Computed values

Nb1 Se6 Sn3 Ta2 (#189)
functional: N12
conventional cell volume: 272.3 Å³
number of atoms in the cell: 12

nickel cobaltite (NiCo2O4) (#227)
functional: GGA-PBEsol
conventional cell volume (56 atoms): 506.2 Å³
volume per atom: 9.039 Å³

K2PtSeS (C2/c)
functional: r2SCAN+SOC
unit-cell volume: 514.1 Å³
number of formula units Z: 4
volume per atom: 25.71 Å³

Cu2 Ni3 Sc4 (#12)
functional: r²SCAN
conventional cell volume: 283.0 Å³
number of formula units Z: 2

Cu5FeGa6O13 (P-6m2)
functional: r2SCAN+U
unit cell volume: 275.2 Å³
number of atoms in the cell: 25

A15 Nb3Pt
functional: PET-OMAD-S (machine-learned potential)
unit cell volume (8 atoms): 135.2 Å³
volume per atom: 16.90 Å³

Be1 Cd3 S10 Zn6 (#6)
functional: PET-MAD-S 1.6+D3(BJ) (machine-learned potential)
volume of the unit cell (20 atoms): 405.5 Å³

C3 Si2 Ta3 Ti2 (#160)
functional: PET-OMAD-S (machine-learned potential)
unit cell volume (hexagonal axes, 30 atoms): 384.3 Å³

Ti3Bi (P63/mmc)
functional: PET-OMat-S (machine-learned potential)
cell volume V: 151.2 Å³
number of atoms in the cell: 8

Pb3 S2 Te3 Zn2 (#8)
functional: PET-OMAD-S (machine-learned potential)
cell volume (Z = 2): 594.0 Å³

Ga1 Rh1 (#198)
functional: optPBE-vdW
unit-cell volume: 116.5 Å³
number of formula units Z: 4
volume per atom: 14.57 Å³

Ga1 Li1 O4 Si1 (#12)
functional: GGA-PBEsol
unit cell volume (28 atoms): 264.7 Å³
volume per atom: 9.454 Å³

S1 Se1 Sn1 (#24)
functional: optB88-vdW
remark: doubtful: it relaxed to a cell whose proportions differ from the given one's by over 8%
cell volume: 358.0 Å³
number of formula units Z: 4
volume per atom: 29.83 Å³

Al2 Rh1 (#225)
functional: MS2
cell volume V: 197.9 Å³
number of atoms in the cell: 12

Al1 As5 Ga3 In1 (#160)
functional: SevenNet-l3i5 (machine-learned potential)
cell volume (hexagonal axes): 748.1 Å³
number of formula units Z: 3
volume per atom: 24.94 Å³

Ni1 Pt4 Ru1 Si4 (#38)
functional: PET-OMat-S (machine-learned potential)
unit-cell volume (20 atoms): 289.7 Å³

Ca2NbN3 (Cmc21)
functional: r²SCAN
conventional cell volume (24 atoms): 387.6 Å³

silver selenide (Ag2Se) (#12)
functional: r²SCAN
unit cell volume (48 atoms): 1237 Å³

ruthenium diselenide (RuSe2) (#58)
functional: PET-MAD-S 1.6 (machine-learned potential)
unit cell volume (Z = 2): 110.5 Å³

Ge2 S1 Se2 Te1 (#156)
functional: rVV10
cell volume: 145.5 Å³
number of atoms in the cell: 6
volume per atom: 24.26 Å³

BaZn (Pm-3m)
functional: GGA-PBE
unit cell volume: 69.18 Å³
number of atoms in the cell: 2
volume per atom: 34.59 Å³

Ag4Cu3Al (I4/mmm)
functional: SevenNet-0 (machine-learned potential)
conventional cell volume (Z = 2): 245.3 Å³
volume per atom: 15.33 Å³

Ga4 S1 Te3 (#156)
functional: PBE+D3(BJ)
unit-cell volume: 222.2 Å³
number of formula units Z: 1

Al10 Co3 Pt1 Rh1 (#6)
functional: GGA-PBEsol
unit cell volume (Z = 1): 233.3 Å³